Simulation summary

r²SCAN predicts that InMg₈Pd₂ in C2/m, No. 12 has a quadrupole coupling size (In) of 61.7 MHz and a highest NQR line (In) of 10.2 MHz.
r²SCAN predicts that Na₄O₁₆ThW₄ in I4₁/a, No. 88 has a bulk modulus of 46 GPa.
r2SCAN+rVV10 predicts that hexagonal CdSe(101̄0) covered by tetragonal NbTe₄(100) has a shortest distance across of 2.88 Å and an interface dipole of -0.42 eV.
r2SCAN with HSE06 band edges predicts that a Ti-on-Sr antisite in cubic strontium titanate in Pm3̄m, No. 221 (remark: further charges may be stable; The perfect crystal gains by a distortion that a defect or a carrier set off in another calculation, so it is probably unstable at 0 K, and these numbers are for the undistorted form) has an emission width at 300 K (hole capture at charge +1) of 0.61 eV.
r2SCAN+rVV10 with HSE06 band edges predicts that monoclinic LaTaO₄(100) contacted by hexagonal Ti₂InN(0001), lattice match 2 (remark: this method failed a lab check: a barrier's change between two metals on one substrate) has an electron barrier of 0.103 eV and a hole barrier of 4.90 eV.
r2SCAN+SOC predicts that CdCu₂GeS₂Se₂ in C2, No. 5 (remark: The undoped crystal's own electrons and holes change the coefficient by 10 μV/K or more up to 10¹⁸ per cm³ at 600 K and up to 10¹⁹ at 900 K, and the second set's often at heavier doping and lower temperature too. Those values, of which some even have their sign reversed, hang on the gap, and on giving electrons and holes the same relaxation time. r2SCAN usually makes a gap too narrow. HSE06 gives these bands a gap of 1.18 eV) has a undoped Seebeck coefficient (best conducting, 300 K) of -503 μV/K, a undoped Seebeck coefficient (best conducting, 600 K) of -251 μV/K, a undoped Seebeck coefficient (best conducting, 900 K) of -169 μV/K, a undoped Seebeck coefficient (second, 300 K) of -529 μV/K, a undoped Seebeck coefficient (second, 600 K) of -239 μV/K and a undoped Seebeck coefficient (second, 900 K) of -148 μV/K.
PET-OMat-S (machine-learned potential) predicts that Hg₂SeTe₂Zn in P3m1, No. 156 has a lowest optical phonon at the zone centre (negative if imaginary) of 20.28 cm⁻¹, a mean lattice thermal conductivity at 300 K of 1.163 W/(m K), a lattice thermal conductivity across the c axis at 300 K of 1.250 W/(m K), a lattice thermal conductivity along the c axis at 300 K of 0.989 W/(m K) and a mean lattice thermal conductivity at 300 K with a single isotope of each element of 1.168 W/(m K).
rev-vdW-DF2 predicts that AsPd₂Te₃ in P3̄m1, No. 164 (remark: doubtful: it includes the strain energy of another functional's geometry) has a formation energy of -0.22 eV/atom.
r²SCAN gives B₂O₄Yb in Pbcn, No. 60 a nearest neighbours (B–O) of 1.33 Å and a nearest neighbours (Yb–O) of 2.36 Å.
r2SCAN+rVV10 with HSE06 band edges predicts that a F self-interstitial in BaF₁₀Te₂ in C2/c, No. 15 (optimal growth conditions for forming the defect) has a formation energy with Fermi level at valence band top (charge 0) of 0.68 eV and a formation energy with Fermi level at valence band top (charge -1) of 3.80 eV.
r²SCAN gives CaCd₄ in Immm, No. 71 an interband ε2 (0.5 eV) of 50, an interband ε2 (0.75 eV) of 34, an interband ε2 (1 eV) of 22, an interband ε2 (1.25 eV) of 31, an interband ε2 (1.5 eV) of 30 and an interband ε2 (2 eV) of 17.
r²SCAN predicts that tetragonal yttrium oxyfluoride in P4/nmm, No. 129 (T = 300 K) has a median free path (heat carriers) of 4.2 nm, a median speed (heat carriers) of 3.8 km/s and a median lifetime (heat carriers) of 1.4 ps.